Calculated properties

r2SCAN run on tetragonal intermetallic MgCo4In6 (space group I-42m, no. 121) finished: unscreened plasma frequency = 1.17 eV, r.m.s. Fermi speed = 2.18 ×10⁵ m/s, interconnect figure of merit ρλ = 86.9 ×10⁻¹⁶ Ω m², minimum plasma frequency = 1.07 eV, largest principal value of ωp = 1.35 eV, electrical resistivity times electron mean free path (ρ·λ) for transport along the best axis = 65.8 ×10⁻¹⁶ Ω m²
r2SCAN run on orthorhombic intermetallic LaCo4Al (space group Cmmm, no. 65) finished: unscreened plasma frequency = 3.07 eV, r.m.s. Fermi speed = 3.35 ×10⁵ m/s, interconnect figure of merit ρλ = 18.8 ×10⁻¹⁶ Ω m², minimum plasma frequency = 2.01 eV, largest principal value of ωp = 3.51 eV, electrical resistivity times electron mean free path (ρ·λ) for transport along the best axis = 14.8 ×10⁻¹⁶ Ω m²
r2SCAN run on MgFe3Rh4 (space group Pmmm) finished: unscreened plasma frequency = 4.46 eV, r.m.s. Fermi speed = 5.98 ×10⁵ m/s, interconnect figure of merit ρλ = 19.9 ×10⁻¹⁶ Ω m², minimum plasma frequency = 4.23 eV, largest principal value of ωp = 4.85 eV, electrical resistivity times electron mean free path (ρ·λ) for transport along the best axis = 15.0 ×10⁻¹⁶ Ω m²
r2SCAN run on orthorhombic AmTaO2N (space group Ama2, no. 40) finished: unscreened plasma frequency = 0.58 eV, r.m.s. Fermi speed = 1.36 ×10⁵ m/s, interconnect figure of merit ρλ = 250 ×10⁻¹⁶ Ω m², minimum plasma frequency = 0.49 eV, largest principal value of ωp = 0.63 eV, electrical resistivity times electron mean free path (ρ·λ) for transport along the best axis = 198 ×10⁻¹⁶ Ω m²
r2SCAN run on Sc8Ru2Au (space group Imm2) finished: unscreened plasma frequency = 1.65 eV, r.m.s. Fermi speed = 1.81 ×10⁵ m/s, interconnect figure of merit ρλ = 36.0 ×10⁻¹⁶ Ω m², minimum plasma frequency = 1.08 eV, largest principal value of ωp = 2.33 eV, electrical resistivity times electron mean free path (ρ·λ) for transport along the best axis = 19.1 ×10⁻¹⁶ Ω m²
r2SCAN run on monoclinic strontium rhodium antimonide SrRh3Sb2 (space group C2/m, no. 12) finished: unscreened plasma frequency = 2.23 eV, r.m.s. Fermi speed = 2.75 ×10⁵ m/s, interconnect figure of merit ρλ = 29.2 ×10⁻¹⁶ Ω m², minimum plasma frequency = 1.33 eV, largest principal value of ωp = 2.97 eV, electrical resistivity times electron mean free path (ρ·λ) for transport along the best axis = 17.2 ×10⁻¹⁶ Ω m²
r2SCAN+rVV10 run on AuSn4Se2S (space group P2/m) finished: unscreened plasma frequency = 4.68 eV, r.m.s. Fermi speed = 8.29 ×10⁵ m/s, interconnect figure of merit ρλ = 20.0 ×10⁻¹⁶ Ω m², minimum plasma frequency = 4.52 eV, largest principal value of ωp = 4.96 eV, electrical resistivity times electron mean free path (ρ·λ) for transport along the best axis = 17.2 ×10⁻¹⁶ Ω m²
r2SCAN run on orthorhombic vanadium cobalt boride V3Co4B7 (space group Cmcm, no. 63) finished: unscreened plasma frequency = 1.93 eV, r.m.s. Fermi speed = 1.44 ×10⁵ m/s, interconnect figure of merit ρλ = 21.5 ×10⁻¹⁶ Ω m², minimum plasma frequency = 1.35 eV, largest principal value of ωp = 2.31 eV, electrical resistivity times electron mean free path (ρ·λ) for transport along the best axis = 16.1 ×10⁻¹⁶ Ω m²
r2SCAN run on tetragonal intermetallic CrPt4CuGa2 (space group P4/mmm, no. 123) finished: unscreened plasma frequency = 3.96 eV, r.m.s. Fermi speed = 4.43 ×10⁵ m/s, interconnect figure of merit ρλ = 16.2 ×10⁻¹⁶ Ω m², minimum plasma frequency = 3.66 eV, largest principal value of ωp = 4.51 eV, electrical resistivity times electron mean free path (ρ·λ) for transport along the best axis = 13.4 ×10⁻¹⁶ Ω m²
r2SCAN run on tetragonal intermetallic Sc5Pd4Al (space group P4/mmm, no. 123) finished: unscreened plasma frequency = 4.97 eV, r.m.s. Fermi speed = 5.20 ×10⁵ m/s, interconnect figure of merit ρλ = 11.5 ×10⁻¹⁶ Ω m², minimum plasma frequency = 4.10 eV, largest principal value of ωp = 5.35 eV, electrical resistivity times electron mean free path (ρ·λ) for transport along the best axis = 10.1 ×10⁻¹⁶ Ω m²
r2SCAN run on orthorhombic niobium nickel nitride Nb3NiN (space group Cmcm, no. 63) finished: unscreened plasma frequency = 3.41 eV, r.m.s. Fermi speed = 2.38 ×10⁵ m/s, interconnect figure of merit ρλ = 11.4 ×10⁻¹⁶ Ω m², minimum plasma frequency = 2.89 eV, largest principal value of ωp = 3.82 eV, electrical resistivity times electron mean free path (ρ·λ) for transport along the best axis = 8.91 ×10⁻¹⁶ Ω m²
r2SCAN run on tetragonal intermetallic LaIrSn3 (space group I4mm, no. 107) finished: unscreened plasma frequency = 3.22 eV, r.m.s. Fermi speed = 5.67 ×10⁵ m/s, interconnect figure of merit ρλ = 27.7 ×10⁻¹⁶ Ω m², minimum plasma frequency = 3.08 eV, largest principal value of ωp = 3.49 eV, electrical resistivity times electron mean free path (ρ·λ) for transport along the best axis = 22.1 ×10⁻¹⁶ Ω m²
r2SCAN run on monoclinic ordered Ni3Ga0.5Al1.5 (space group P2_1/m, no. 11) finished: unscreened plasma frequency = 4.51 eV, r.m.s. Fermi speed = 4.06 ×10⁵ m/s, interconnect figure of merit ρλ = 10.4 ×10⁻¹⁶ Ω m², minimum plasma frequency = 3.99 eV, largest principal value of ωp = 4.99 eV, electrical resistivity times electron mean free path (ρ·λ) for transport along the best axis = 8.56 ×10⁻¹⁶ Ω m²
r2SCAN run on Sc5Co4Rh (space group P4/mmm) finished: unscreened plasma frequency = 2.93 eV, r.m.s. Fermi speed = 4.28 ×10⁵ m/s, interconnect figure of merit ρλ = 26.0 ×10⁻¹⁶ Ω m², minimum plasma frequency = 2.38 eV, largest principal value of ωp = 3.17 eV, electrical resistivity times electron mean free path (ρ·λ) for transport along the best axis = 21.6 ×10⁻¹⁶ Ω m²
r2SCAN run on tetragonal barium platinum zinc germanide BaPtZnGe2 (space group I-4m2, no. 119) finished: unscreened plasma frequency = 4.53 eV, r.m.s. Fermi speed = 6.69 ×10⁵ m/s, interconnect figure of merit ρλ = 16.6 ×10⁻¹⁶ Ω m², minimum plasma frequency = 4.10 eV, largest principal value of ωp = 4.73 eV, electrical resistivity times electron mean free path (ρ·λ) for transport along the best axis = 15.0 ×10⁻¹⁶ Ω m²
r2SCAN run on orthorhombic zirconium molybdenum boride ZrMoB3 (space group Cmcm, no. 63) finished: unscreened plasma frequency = 4.31 eV, r.m.s. Fermi speed = 5.51 ×10⁵ m/s, interconnect figure of merit ρλ = 15.1 ×10⁻¹⁶ Ω m², minimum plasma frequency = 3.80 eV, largest principal value of ωp = 4.57 eV, electrical resistivity times electron mean free path (ρ·λ) for transport along the best axis = 13.2 ×10⁻¹⁶ Ω m²
r2SCAN+rVV10 run on rhombohedral intermetallic Ba2Pd (space group R3m, no. 160) finished: unscreened plasma frequency = 2.11 eV, r.m.s. Fermi speed = 4.22 ×10⁵ m/s, interconnect figure of merit ρλ = 47.8 ×10⁻¹⁶ Ω m², minimum plasma frequency = 2.10 eV, largest principal value of ωp = 2.12 eV, electrical resistivity times electron mean free path (ρ·λ) for transport along the best axis = 45.1 ×10⁻¹⁶ Ω m²
r2SCAN run on monoclinic intermetallic Mg8Ga2Sn (space group C2/m, no. 12) finished: unscreened plasma frequency = 5.20 eV, r.m.s. Fermi speed = 9.07 ×10⁵ m/s, interconnect figure of merit ρλ = 17.2 ×10⁻¹⁶ Ω m², minimum plasma frequency = 5.03 eV, largest principal value of ωp = 5.41 eV, electrical resistivity times electron mean free path (ρ·λ) for transport along the best axis = 16.0 ×10⁻¹⁶ Ω m²
r2SCAN run on rhombohedral intermetallic Sc2MgPd4Al (space group R-3m, no. 166) finished: unscreened plasma frequency = 5.75 eV, r.m.s. Fermi speed = 6.39 ×10⁵ m/s, interconnect figure of merit ρλ = 9.84 ×10⁻¹⁶ Ω m², minimum plasma frequency = 5.74 eV, largest principal value of ωp = 5.76 eV, electrical resistivity times electron mean free path (ρ·λ) for transport along the best axis = 9.79 ×10⁻¹⁶ Ω m²
r2SCAN run on tetragonal intermetallic Co2Pd9Pt (space group P4/mmm, no. 123) finished: unscreened plasma frequency = 5.02 eV, r.m.s. Fermi speed = 3.79 ×10⁵ m/s, interconnect figure of merit ρλ = 9.71 ×10⁻¹⁶ Ω m², minimum plasma frequency = 4.53 eV, largest principal value of ωp = 5.25 eV, electrical resistivity times electron mean free path (ρ·λ) for transport along the best axis = 8.72 ×10⁻¹⁶ Ω m²
r2SCAN run on CrMn2Ru (space group Fm-3m) finished: unscreened plasma frequency = 2.53 eV, r.m.s. Fermi speed = 3.10 ×10⁵ m/s, interconnect figure of merit ρλ = 26.0 ×10⁻¹⁶ Ω m², transport spin polarization Pt = 30 %
r2SCAN run on Hf2VAl3 (space group P63/mmc) finished: unscreened plasma frequency = 1.67 eV, r.m.s. Fermi speed = 2.74 ×10⁵ m/s, interconnect figure of merit ρλ = 65.9 ×10⁻¹⁶ Ω m², minimum plasma frequency = 1.56 eV, largest principal value of ωp = 1.87 eV, electrical resistivity times electron mean free path (ρ·λ) for transport along the best axis = 50.2 ×10⁻¹⁶ Ω m²
r2SCAN run on orthorhombic intermetallic CsCd2 (space group Imma, no. 74) finished: unscreened plasma frequency = 2.78 eV, r.m.s. Fermi speed = 4.10 ×10⁵ m/s, interconnect figure of merit ρλ = 29.4 ×10⁻¹⁶ Ω m², minimum plasma frequency = 2.43 eV, largest principal value of ωp = 3.33 eV, electrical resistivity times electron mean free path (ρ·λ) for transport along the best axis = 22.5 ×10⁻¹⁶ Ω m²
r2SCAN run on Sc12Co6In (space group Im-3) finished: unscreened plasma frequency = 1.34 eV, r.m.s. Fermi speed = 1.43 ×10⁵ m/s, interconnect figure of merit ρλ = 42.9 ×10⁻¹⁶ Ω m², transport spin polarization Pt = -54 %